Calculated properties

## intermetallic RbPdTl in P2_1/m
r2SCAN results
cell volume per atom: 32.5 Å3/atom

## Mg4IrPdSi2 in P-6m2
r2SCAN results
lightness in the CIE L*a*b* color space: 75
a* (CIELAB colour): 1
b* value: 2
C*_ab: 3

## intermetallic Sc6PdAu5 in Cmmm
r2SCAN results
maximum ρλ over the transport axes: 15.3 ×10⁻¹⁶ Ω m²

## K2LiCaBr5 in Cmc21
r²SCAN+rVV10 results
K 3p orbital occupancy per atom: 6.0
occupied K 3p band center relative to the valence band maximum: -11.68 eV
Br 4p orbital occupancy per atom: 5.7
occupied Br 4p band center relative to the valence band maximum: -1.07 eV

## Pt9ZnSb2 (platinum zinc antimonide) in P4/mmm
r2SCAN results
Sb 5p orbital occupancy per atom: 3.0
occupied Sb 5p band centre relative to E_F: -6.17 eV

## Ba4Nd4Zn3PtO15 in P6_3mc
r2SCAN results
Ba 5p orbital occupancy per atom: 5.9
occupied Ba 5p band center relative to the valence band maximum: -11.36 eV
Nd 5d orbital occupancy per atom: 1.3
occupied Nd 5d band center relative to the valence band maximum: -2.86 eV
Zn 3d orbital occupancy per atom: 9.9
occupied Zn 3d band center relative to the valence band maximum: -5.09 eV

## InB (indium boride) in R-3m
r2SCAN results
ΔH_f: 0.37 eV/atom

## wurtzite beryllium telluride
MGGAC results
calculated minimum direct band gap: 3.956 eV
experimental value: BeTe (F-43m): smallest direct gap 4.2 eV

## Ba2ZnSb2 (barium zinc antimonide) in Ibam, Tb on the Ba site, growth conditions giving the lowest defect formation energy
r²SCAN+rVV10 with HSE06 band edges results
defect formation energy with E_F halfway between the VBM and CBM: 1.03 eV

## cubic GaMo4Se8, neutral vacant Ga site, μ_Ga at the Ga-rich limit
r2SCAN results
E_f: 2.69 eV

## melt-quenched amorphous Sn-In-W-O (cation ratio Sn:In:W = 48:32:20)
r2SCAN results
remark: a learned potential made the glass
static dielectric constant: 14.921

## Sm2O2(CN2) in P-3m1, interstitial Sm
DD-RSH-CAM results
remark: further charges may be stable; 4f levels left out
transition level ε(0/-) measured from the VBM: 4.86 eV
transition level ε(0/-) measured down from the CBM: 1.24 eV
transition level ε(-/3-) measured from the VBM: 5.35 eV
transition level ε(-/3-) measured down from the CBM: 0.75 eV

## Na2Li2ZrO4 in C2/m
r2SCAN results
energy separation between the two highest valence bands: 0.03 eV

## Fm-3m Pt(100) on P4/nmm NdSF(001)
r²SCAN+rVV10 results
remark: this method failed a lab check: work of separation
separation work: 2.28 J/m^2

## intermetallic Cu3Ag2Au3 in Immm
r2SCAN results
unscreened free-carrier plasma energy ħω_p: 7.95 eV
minimum unscreened plasma energy over polarizations: 7.62 eV
localised surface plasmon Q factor (−ε_1/ε_2) for 633 nm light: 1.9
solar absorptance of an opaque sample: 20 %
luminous transmittance of a 10 nm thick film: 44 %
width of the energy range where the principal components of Re ε differ in sign: 0.00 eV

## SrCaCuGe2Si in Fmmm
r2SCAN results
elastic shear modulus: 49.1 GPa
elastic modulus: 117 GPa
Poisson's ratio ν: 0.19
calculated density: 4.54 g cm⁻³
bulk modulus: 61.2 GPa
A^U: 0.56

## Hf3Zr3GeSb2 in P-62m
r2SCAN results
width of the energy range where the principal components of Re ε differ in sign: 0.00 eV
avg. Im ε_inter for λ from 800 to 2500 nm: 35

## NbO2 (niobium dioxide) in I4_1/a
r2SCAN results
C16: -4.6 GPa

## TaW3Te8 in P-6m2
HSE06 results
remark: doubtful: it includes the strain energy of another functional's geometry
ΔH_f: -0.19 eV/atom

## ordered Ta0.5Nb0.5Ir3 in P-6m2, ε_biax = +4.5% in the (0001) plane
SevenNet-0 (machine-learned potential) results
cell volume per atom: 15.6 Å3/atom

## BaAg2BiP (barium silver bismuth phosphide) in P4/nmm
r²SCAN+rVV10 results
average atomic basin volume of barium from Bader analysis: 26.6 Å³
average atomic basin volume of silver from Bader analysis: 21.3 Å³
average atomic basin volume of bismuth from Bader analysis: 31.1 Å³
average atomic basin volume of phosphorus from Bader analysis: 23.8 Å³

## intermetallic La3Pt7Ga4 in C2/m
r2SCAN results
nearest-neighbour Pt–Ga distance: 2.51 Å
nearest-neighbour La–Pt distance: 3.01 Å

## intermetallic MnCr3Ga4 in P4/mmm
AM05 results
near-Fermi-level density of states (DOS, window half-width ≈ 0.2 eV): 0.680 states/eV per atom
spin polarization ratio near the Fermi energy: -48.27 %
max. atomic spin moment m_s: 2.452 μB

## ScSn2 in I41/amd
PBEsol + spin-orbit coupling results
ħω_ph at 50% of cumulative ρ(77 K): 10 meV